Mg6SeS2Te3 in P31m, ε_biax = +1% in the (0001) plane
functional: r2SCAN
electron effective mass: 0.25 m_e

Sr2Ag3US6 in C2/m
functional: r2SCAN
electron effective mass: 3.90 m_e

MgBe3P2N6 in P1
functional: PBEsol
remark: doubtful
electron effective mass: 0.60 m_e

BaVO(H2PO4)(PO4)·H2O in P21/c
functional: r²SCAN+U
electron effective mass: 35.00 m_e

Tl3La2UTe6 in C2/m
functional: r²SCAN+rVV10
electron effective mass: 0.81 m_e

Cs4V2Se7 in C2/m
functional: r²SCAN+rVV10
electron effective mass: 1.90 m_e

C10H6O2 in P-1, 0.5 GPa
functional: r²SCAN+D3(BJ)-ATM
electron effective mass: 2.12 m_e

Ag2PtBr6 in R-3
functional: r²SCAN+rVV10
electron effective mass: 1.60 m_e

PbCu2O2 in I41/amd
functional: r²SCAN+rVV10
electron effective mass: 0.35 m_e

C2H6N6O2 in Cc
functional: r²SCAN+rVV10
electron effective mass: 22.00 m_e

cubic perovskite RbCaH3, ε_biax = +2.4% in the (001) plane
functional: PBEsol+D3(BJ)
remark: doubtful
electron effective mass: 0.46 m_e

C18H10Cl2 in P-1, 1 GPa
functional: HISS
remark: doubtful
electron effective mass: 3.66 m_e

Sr3BiP in P21/c
functional: r²SCAN+rVV10
electron effective mass: 0.20 m_e

V3(PO4)2 in P21/c
functional: r²SCAN+U
electron effective mass: 0.58 m_e

brookite (TiO2), +2.25% [010]/[001] shear strain
functional: r2SCAN
electron effective mass: 1.41 m_e
experiment: unstrained TiO2 (anatase, I41/amd): electron mass 1 m_e (single crystal)

Cs2CuAsO4 in P21/m
functional: r2SCAN
electron effective mass: 0.64 m_e

C3H6N8 in P-1, ε_biax = +2% in the (001) plane
functional: r²SCAN+D4
remark: doubtful
electron effective mass: 4.50 m_e

Y2AgP2O in C2/m
functional: r2SCAN
electron effective mass: 0.31 m_e

Zn5S4Te in R3m
functional: TASK
electron effective mass: 0.23 m_e

Gd2GeO5 in P21/c
functional: r2SCAN
electron effective mass: 0.61 m_e

Sr4FeNbO8 in Cmmm
functional: r²SCAN+U
electron effective mass: 1.70 m_e

C4Cl3CoO4Si in R3, under uniaxial strain of -1.5% in the [11-20] direction
functional: r²SCAN+rVV10
electron effective mass: 6.59 m_e

NiAlAm3S7 in P63
functional: r2SCAN
electron effective mass: 17.00 m_e

GaMoO4F in P4/nmm
functional: PBEsol
electron effective mass: 1.40 m_e

MgCoSnO4 in Imma
functional: r²SCAN+U
electron effective mass: 0.34 m_e

Na2Cd(PO4)F in Pnma
functional: r2SCAN
electron effective mass: 0.49 m_e

NaAsCO in R-3
functional: PBEsol
electron effective mass: 0.57 m_e

cubic double perovskite Sr2NiWO6
functional: r²SCAN+U
electron effective mass: 2.60 m_e

Ac4Cu2Ag2O4SeS3 in Fmm2
functional: PBEsol
electron effective mass: 0.27 m_e

BSeS in P-1
functional: HSE06+D3
remark: doubtful
electron effective mass: 2.01 m_e

La2AlCrS6 in P21/c
functional: r2SCAN
electron effective mass: 1.10 m_e

Ba3Fe2O8 in C2/m
functional: r²SCAN+U
electron effective mass: 1.70 m_e